Calculated properties

[r²SCAN+rVV10] BaSr5Bi4 (space group C2/m, no. 12): real part of the relative permittivity at 633 nm = 12, ε″(633 nm) = 7.7
[r2SCAN] Ti3Ir (space group Immm): real part of the relative permittivity at 633 nm = -0.89, ε″(633 nm) = 29
[r2SCAN] Ni2CuGa (space group Pmmn): real part of the relative permittivity at 633 nm = -6.0, ε″(633 nm) = 15
[r2SCAN] Mg3RhGa3 (space group C2/m, no. 12): real part of the relative permittivity at 633 nm = -8.4, ε″(633 nm) = 18
[r2SCAN] HoCuGe (space group P63/mmc): real part of the relative permittivity at 633 nm = -6.8, ε″(633 nm) = 22
[r2SCAN] Y3RhSn3Ge2 (space group P-62m, no. 189): real part of the relative permittivity at 633 nm = -2.6, ε″(633 nm) = 23
[r²SCAN+rVV10] Y4AuPTe2 (space group P2/m, no. 10): real part of the relative permittivity at 633 nm = 3.4, ε″(633 nm) = 4.4
[r2SCAN] Sc3Mg2Zr (space group P4/mmm, no. 123): real part of the relative permittivity at 633 nm = -5.8, ε″(633 nm) = 16
[r2SCAN] NpB6 (space group Pm-3m): real part of the relative permittivity at 633 nm = 1.7, ε″(633 nm) = 14
[r2SCAN] CaAgAuIn (space group F-43m, no. 216): real part of the relative permittivity at 633 nm = -20, ε″(633 nm) = 8.8
[r2SCAN] Sr2Ni4GeP3 (space group P4mm): real part of the relative permittivity at 633 nm = -4.1, ε″(633 nm) = 8.1
[r2SCAN] Mg4AgAu2 (space group R-3m): real part of the relative permittivity at 633 nm = -15, ε″(633 nm) = 10
[r2SCAN] Mg5In4 (space group P63/mcm): real part of the relative permittivity at 633 nm = -34, ε″(633 nm) = 15
[r2SCAN] CrMnRhSi (space group F-43m, no. 216): real part of the relative permittivity at 633 nm = 13, ε″(633 nm) = 17
[r²SCAN+rVV10] BaMgBiSb (space group I4/mmm, no. 139): real part of the relative permittivity at 633 nm = 7.8, ε″(633 nm) = 3.1
[r2SCAN] Ca5AgAu2 (space group I4/mcm, no. 140): real part of the relative permittivity at 633 nm = -12, ε″(633 nm) = 8.9